{"compound": "La2Ni2AsP", "space_group": "P-6m2", "method": "r2SCAN", "occupied As 4s band centre relative to E_F [eV]": -11.28, "As 4p orbital occupancy per atom": 3.8, "occupied As 4p band centre relative to E_F [eV]": -3.42, "P 3p orbital occupancy per atom": 3.9, "occupied P 3p band centre relative to E_F [eV]": -3.49}
{"compound": "Gd2Re2C3", "space_group": "C2/m, no. 12", "method": "r2SCAN", "occupied C 2p band centre relative to E_F [eV]": -4.18}
{"compound": "LaCu4As3", "space_group": "P4/mmm, no. 123", "method": "r2SCAN", "occupied As 4s band centre relative to E_F [eV]": -11.55, "As 4p orbital occupancy per atom": 4.0, "occupied As 4p band centre relative to E_F [eV]": -3.71}
{"compound": "Hf4InC3", "space_group": "P63/mmc, no. 194", "method": "r2SCAN", "occupied C 2p band centre relative to E_F [eV]": -3.42}
{"compound": "Hf2Ti4C3P3", "space_group": "C2/c, no. 15", "method": "r2SCAN", "occupied P 3p band centre relative to E_F [eV]": -3.36}
{"compound": "LaTe2 (lanthanum ditelluride)", "space_group": "P4/nmm, no. 129", "method": "r²SCAN+rVV10", "occupied Te 5p band centre relative to E_F [eV]": -2.98}
{"compound": "Bi2Nb3S6", "space_group": "P63/mcm", "method": "r2SCAN", "occupied S 3p band centre relative to E_F [eV]": -3.59}
{"compound": "LaMo2Ge2C", "space_group": "P4/mmm, no. 123", "method": "r2SCAN", "occupied Ge 4s band centre relative to E_F [eV]": -9.33, "Ge 4p orbital occupancy per atom": 2.7, "occupied Ge 4p band centre relative to E_F [eV]": -3.34, "C 2p orbital occupancy per atom": 3.1, "occupied C 2p band centre relative to E_F [eV]": -4.10}
{"compound": "TlCu3Br8", "space_group": "Pm, no. 6", "method": "r²SCAN+U+rVV10", "occupied Br 4p band centre relative to E_F [eV]": -2.88}
{"compound": "La2InBi", "space_group": "Cmcm, no. 63", "method": "r²SCAN+rVV10", "occupied In 5p band centre relative to E_F [eV]": -1.23, "Bi 6s orbital occupancy per atom": 1.6, "occupied Bi 6s band centre relative to E_F [eV]": -10.52, "Bi 6p orbital occupancy per atom": 3.7, "occupied Bi 6p band centre relative to E_F [eV]": -2.03}
{"compound": "Y3SbAs2", "space_group": "Immm, no. 71", "method": "r²SCAN+rVV10", "occupied As 4s band centre relative to E_F [eV]": -10.44, "As 4p orbital occupancy per atom": 4.0, "occupied As 4p band centre relative to E_F [eV]": -2.37}
{"compound": "Cr2GeVTe6", "space_group": "R3, no. 146", "method": "r²SCAN+rVV10", "occupied V 3d band centre relative to E_F [eV]": -1.58, "Te 5s orbital occupancy per atom": 1.8, "occupied Te 5s band centre relative to E_F [eV]": -11.31, "Te 5p orbital occupancy per atom": 4.4, "occupied Te 5p band centre relative to E_F [eV]": -2.83}
{"compound": "EuOs2P2", "space_group": "I4/mmm, no. 139", "method": "r2SCAN", "occupied P 3p band centre relative to E_F [eV]": -5.33}
{"compound": "BiTi2Se6", "space_group": "C2/m, no. 12", "method": "r²SCAN+rVV10", "occupied Se 4p band centre relative to E_F [eV]": -2.42}
{"compound": "CuCrTaS4", "space_group": "Imma, no. 74", "method": "r2SCAN", "occupied S 3p band centre relative to E_F [eV]": -4.58}
{"compound": "Tl3Au2Br7", "space_group": "I4/mmm", "method": "r²SCAN+rVV10", "occupied Br 4p band centre relative to E_F [eV]": -2.87}
{"compound": "SnTe", "space_group": "P63/mmc", "method": "r²SCAN+rVV10", "occupied Te 5p band centre relative to E_F [eV]": -3.26}
{"compound": "ZrSnSe2", "space_group": "R-3m, no. 166", "method": "r²SCAN+rVV10", "occupied Se 4p band centre relative to E_F [eV]": -3.69}
{"compound": "GdCo5P3", "space_group": "Pnma, no. 62", "method": "r2SCAN", "occupied P 3p band centre relative to E_F [eV]": -5.20}
{"compound": "Ag2CuSiS4", "space_group": "I-4, no. 82", "method": "r2SCAN", "occupied S 3p band centre relative to E_F [eV]": -3.42}
{"compound": "TlAgSbTe3", "space_group": "P21/m", "method": "r²SCAN+rVV10", "occupied Sb 5s band centre relative to E_F [eV]": -8.89, "Sb 5p orbital occupancy per atom": 2.8, "Te 5s orbital occupancy per atom": 1.8, "occupied Te 5s band centre relative to E_F [eV]": -10.78, "Te 5p orbital occupancy per atom": 4.3, "occupied Te 5p band centre relative to E_F [eV]": -2.17}
{"compound": "Cu3InTe4", "space_group": "P-4m2", "method": "r²SCAN+rVV10", "occupied Te 5s band centre relative to E_F [eV]": -11.40, "Te 5p orbital occupancy per atom": 4.5, "occupied Te 5p band centre relative to E_F [eV]": -2.94}
{"compound": "La6SiAs2Se3", "space_group": "C2/m", "method": "r²SCAN+rVV10", "occupied As 4s band centre relative to E_F [eV]": -10.47, "As 4p orbital occupancy per atom": 3.8, "occupied As 4p band centre relative to E_F [eV]": -2.48, "Se 4p orbital occupancy per atom": 4.5, "occupied Se 4p band centre relative to E_F [eV]": -4.06}
{"compound": "BaLa4Te5", "space_group": "C2/m", "method": "r²SCAN+rVV10", "occupied Te 5s band centre relative to E_F [eV]": -12.11, "Te 5p orbital occupancy per atom": 4.6, "occupied Te 5p band centre relative to E_F [eV]": -3.86}